Computed values

Compound	Symmetry	Theory	Result
ordered Sb2Te1.5Se1.5	Cm	r2SCAN+rVV10	elastic constant (C11) 33.9 GPa; elastic constant (C12) 15.9 GPa; elastic constant (C13) 19.7 GPa; elastic constant (C22) 84.5 GPa; elastic constant (C23) 23.1 GPa; elastic constant (C33) 77.3 GPa
Bi5 Cu2 O12	C2/m	DFT-r2SCAN	volume 13.4 Å³ per atom
Co2 U1	Fd-3m	DFT-r2SCAN	colour CIELAB (L*) 83; colour CIELAB (a*) 2; colour CIELAB (b*) 0.00; colour CIELAB (C*) 2
C7H4FeN2O6	Pna21	r2SCAN+rVV10	electrons per atom (filled shells, Fe 3d) 6.1; band centre from the valence band top (filled shells, Fe 3d) -3.56 eV; electrons per atom (filled shells, C 2p) 2.0; band centre from the valence band top (filled shells, C 2p) -7.05 eV; electrons per atom (filled shells, O 2p) 4.5; band centre from the valence band top (filled shells, O 2p) -5.72 eV